Calculated properties

| crystal | symmetry | system | theory | CBM effective mass [m0] |
|---|---|---|---|---|
| lithium silver niobium selenide LiAg₂NbSe₄ | P4̄2m, tetragonal | - | r2SCAN+rVV10 | 1.30 |
| potassium thulium plutonium oxide K₂TmPuO₆ | Fm3̄m, cubic | - | r2SCAN meta-GGA | 12.00 |
| rubidium potassium sodium fluoride Rb₂K₃NaF₆ | C2, monoclinic | - | DFT (PBEsol) | 0.54 |
| Cs₂O₂ (caesium peroxide) | Immm, orthorhombic | - | r2SCAN+rVV10 | 0.60 |
| C₂H₈CdCl₃N | P2₁/c, monoclinic | - | r2SCAN+rVV10 | 0.96 |
| barium lanthanum niobium oxide BaLa₂Nb₂O₉ | I4/mmm, tetragonal | uniaxial strain ∥ [100]: +1% | r2SCAN meta-GGA | 0.46 |
| SrH2PbO2Cl2 | Cm | - | PBEsol+D3(BJ) | 0.67 |
| Ga₂AlAsTe₃ | Cm, monoclinic | - | r2SCAN meta-GGA | 0.17 |